Computed values

ordered Ti0.5Zr0.5C in I41/amd, #141
functional: DFT (r2SCAN)
elastic tensor component C33: 491.7 GPa
elastic tensor component C44: 164.0 GPa
ν (Hill average): 0.212
longitudinal wave velocity of the polycrystalline aggregate: 8.980 km s⁻¹
vt (polycrystal): 5.431 km s⁻¹
θD^el: 787.7 K

lithium aluminum disulfide in Pmc21, #26
functional: r2SCANh
total magnetic moment per atom: 0.0 μB/atom

diamond cubic silicon
functional: HSE06@PBE
calculated lowest direct bandgap: 3.279 eV
measured: smallest direct gap = 3.4 eV (300 K)

NbBa3As3Se in Pnma, #62
functional: r2SCAN+rVV10
volumetric mass density: 5.29 g/cm^3
energy relative to the most stable decomposition products: 93 meV atom⁻¹
cohesion energy: 4.53 eV/atom